tetragonal Ti$_{5}$GaAl$_{4}$ in P4/mmm was studied in DFT-r2SCAN, where its elastic shear modulus equals 79.5 GPa, its E-modulus equals 196 GPa, its Poisson's ratio ν equals 0.23, its ρ equals 4.34 g/cm³, its K equals 123 GPa and its Ranganathan–Ostoja-Starzewski anisotropy index equals 0.81.
Within DFT-r2SCAN, monoclinic Y$_{2}$Ag$_{7}$Al$_{3}$ in P2/m is found to have an elastic shear modulus of 43.9 GPa, an E-modulus of 114 GPa, a Poisson's ratio ν of 0.30, a ρ of 7.29 g/cm³, a K of 97.0 GPa and a Ranganathan–Ostoja-Starzewski anisotropy index of 0.09.
Within r2SCAN+U, tetragonal NiPd$_{2}$F$_{6}$ in P4$_{2}$/mnm is found to have an elastic shear modulus of 19 GPa and an E-modulus of 54 GPa.
Within r2SCAN+rVV10, orthorhombic Ca$_{3}$P$_{4}$ in Fdd2 is found to have an elastic shear modulus of 37 GPa and an E-modulus of 90 GPa.
Ni6Cu2N in Fm-3m was studied in DFT-r2SCAN, where its elastic shear modulus equals 71.4 GPa, its E-modulus equals 193 GPa, its Poisson's ratio ν equals 0.35, its ρ equals 8.89 g/cm³, its K equals 216 GPa and its Ranganathan–Ostoja-Starzewski anisotropy index equals 0.65.
Within DFT-r2SCAN, BaMg2PtAu in I4mm is found to have an elastic shear modulus of 22.3 GPa, an E-modulus of 59.5 GPa, a Poisson's ratio ν of 0.33, a ρ of 8.03 g/cm³, a K of 58.5 GPa and a Ranganathan–Ostoja-Starzewski anisotropy index of 0.08.
Within DFT-r2SCAN, orthorhombic TaVW$_{6}$ in Cmmm is found to have an elastic shear modulus of 129 GPa, an E-modulus of 337 GPa, a Poisson's ratio ν of 0.31, a ρ of 17.6 g/cm³, a K of 291 GPa and a Ranganathan–Ostoja-Starzewski anisotropy index of 0.09.
Sr2Cu3AuGe4 in P-4m2 was studied in DFT-r2SCAN, where its elastic shear modulus equals 36.0 GPa, its E-modulus equals 93.9 GPa, its Poisson's ratio ν equals 0.30, its ρ equals 7.41 g/cm³, its K equals 79.8 GPa and its Ranganathan–Ostoja-Starzewski anisotropy index equals 0.15.
Within DFT-r2SCAN, rhombohedral Sc$_{17}$SnB$_{36}$ in R$\bar{3}$m is found to have an elastic shear modulus of 190 GPa and an E-modulus of 429 GPa.
Within DFT-r2SCAN, BaCu2SiSe4 in P3221 is found to have an elastic shear modulus of 28.8 GPa, an E-modulus of 73.2 GPa, a Poisson's ratio ν of 0.27, a ρ of 5.21 g/cm³, a K of 53.5 GPa and a Ranganathan–Ostoja-Starzewski anisotropy index of 0.00. Experiment gives BaCu2SiSe4 (trigonal) a density of 5.281 g/cm³ (single crystal, calculated from X-ray cell).
LaThCo4B4 in F222 was studied in DFT-r2SCAN, where its elastic shear modulus equals 64 GPa and its E-modulus equals 171 GPa.
monoclinic Ba$_{3}$GaSn$_{3}$ in C2/m was studied in DFT-r2SCAN, where its elastic shear modulus equals 18.1 GPa, its E-modulus equals 45.2 GPa, its Poisson's ratio ν equals 0.25, its ρ equals 5.57 g/cm³, its K equals 30.0 GPa and its Ranganathan–Ostoja-Starzewski anisotropy index equals 0.40.
SrSc2Si3O10 in P21/m was studied in DFT-r2SCAN, where its elastic shear modulus equals 58.2 GPa, its E-modulus equals 150 GPa, its Poisson's ratio ν equals 0.29, its ρ equals 3.63 g/cm³, its K equals 116 GPa and its Ranganathan–Ostoja-Starzewski anisotropy index equals 0.70.
monoclinic PdTaF$_{6}$ in C2/m was studied in r2SCAN+rVV10, where its elastic shear modulus equals 12.3 GPa, its E-modulus equals 32.1 GPa, its Poisson's ratio ν equals 0.31, its ρ equals 5.74 g/cm³, its K equals 21.8 GPa and its Ranganathan–Ostoja-Starzewski anisotropy index equals 5.1.
monoclinic ZrNi$_{3}$Zn$_{9}$ in C2/m was studied in DFT-r2SCAN, where its elastic shear modulus equals 65 GPa and its E-modulus equals 166 GPa.
orthorhombic Y$_{3}$BO$_{6}$ in Cmc2$_{1}$ was studied in DFT-r2SCAN, where its elastic shear modulus equals 71.1 GPa, its E-modulus equals 184 GPa, its Poisson's ratio ν equals 0.29, its ρ equals 5.10 g/cm³, its K equals 146 GPa and its Ranganathan–Ostoja-Starzewski anisotropy index equals 0.27.
orthorhombic MnCuZnGa in Pmmm was studied in DFT-r2SCAN, where its elastic shear modulus equals 63 GPa and its E-modulus equals 158 GPa.
orthorhombic CsBaP in Pbcn was studied in r2SCAN+rVV10, where its elastic shear modulus equals 11 GPa and its E-modulus equals 28 GPa.
Within DFT-r2SCAN, Sc8Ga2Sn in C2/m is found to have an elastic shear modulus of 35.1 GPa, an E-modulus of 90.0 GPa, a Poisson's ratio ν of 0.28, a ρ of 4.26 g/cm³, a K of 68.5 GPa and a Ranganathan–Ostoja-Starzewski anisotropy index of 1.2.
Ni8Zn3Ga3Sn10 in P2 was studied in DFT-r2SCAN, where its elastic shear modulus equals 46 GPa and its E-modulus equals 120 GPa.
gamma-Y2Si2O7 in P21/c was studied in DFT-r2SCAN, where its elastic shear modulus equals 66.2 GPa, its E-modulus equals 172 GPa, its Poisson's ratio ν equals 0.30, its ρ equals 4.05 g/cm³, its K equals 142 GPa and its Ranganathan–Ostoja-Starzewski anisotropy index equals 1.1. Experimentally, it has a shear modulus of 61 GPa (γ, ceramic), a Young's modulus of 155 GPa (γ, ceramic), a Poisson's ratio of 0.27 (γ, ceramic), a density of 4.04 g/cm³ (γ, theoretical (X-ray) density) and a bulk modulus of 112 GPa (γ, ceramic).
AlSb24As7S48 in Cm was studied in r2SCAN+D4, where its elastic shear modulus equals 14 GPa and its E-modulus equals 35 GPa.
trigonal AlSiO$_{3}$ in P$\bar{3}$1m was studied in DFT-r2SCAN, where its elastic shear modulus equals 82 GPa and its E-modulus equals 208 GPa.
thulium silver telluride (TmAgTe2) in P-3m1, No. 164 was studied in r2SCAN+rVV10, where its elastic shear modulus equals 22 GPa and its E-modulus equals 59 GPa.
orthorhombic LaNi$_{4}$Rh in Cmmm was studied in DFT-r2SCAN, where its elastic shear modulus equals 63.5 GPa, its E-modulus equals 167 GPa, its Poisson's ratio ν equals 0.32, its ρ equals 8.99 g/cm³, its K equals 153 GPa and its Ranganathan–Ostoja-Starzewski anisotropy index equals 0.23.
Within DFT-r2SCAN, monoclinic Ca$_{2}$NiTeO$_{6}$ in P2$_{1}$/c is found to have an elastic shear modulus of 73 GPa and an E-modulus of 188 GPa.
Within DFT-r2SCAN, tetragonal ZrTi$_{2}$Cu in P4/mmm is found to have an elastic shear modulus of 48.5 GPa, an E-modulus of 128 GPa, a Poisson's ratio ν of 0.32, a ρ of 6.05 g/cm³, a K of 116 GPa and a Ranganathan–Ostoja-Starzewski anisotropy index of 1.1.
trigonal BaMgRu$_{2}$O$_{8}$ in P$\bar{3}$ was studied in DFT-r2SCAN, where its elastic shear modulus equals 22.4 GPa, its E-modulus equals 51.3 GPa, its Poisson's ratio ν equals 0.14, its ρ equals 4.39 g/cm³, its K equals 21.2 GPa and its Ranganathan–Ostoja-Starzewski anisotropy index equals 0.82.
Within DFT-r2SCAN, rock-salt BaPo is found to have an elastic shear modulus of 16 GPa and an E-modulus of 41 GPa.
Within DFT-r2SCAN, paracostibite (CoSbS) is found to have an elastic shear modulus of 90.8 GPa, an E-modulus of 218 GPa, a Poisson's ratio ν of 0.20, a ρ of 7.01 g/cm³, a K of 122 GPa and a Ranganathan–Ostoja-Starzewski anisotropy index of 0.16. In the lab, CoSbS (Pbca) shows a density of 6.97 g/cm³ (pararammelsbergite type, 298 K, ordered, X-ray density).
Within r2SCAN+rVV10, C14H12N2O8 in P-1 is found to have an elastic shear modulus of 12.5 GPa, an E-modulus of 32.6 GPa, a Poisson's ratio ν of 0.31, a ρ of 1.77 g/cm³, a K of 20.0 GPa and a Ranganathan–Ostoja-Starzewski anisotropy index of 12.
Ba2Zn2ClF7 in P21/m was studied in DFT-r2SCAN, where its elastic shear modulus equals 29 GPa and its E-modulus equals 75 GPa.